Simulation summary

Within r²SCAN, La₆CO₂N₃ (C2/m) is found to have a mean interband ε2 from 800 to 2500 nm of 4.1.

Within r²SCAN, Zr₃In₃Al₂ (P6̄2m) is found to have a mean interband ε2 from 800 to 2500 nm of 30.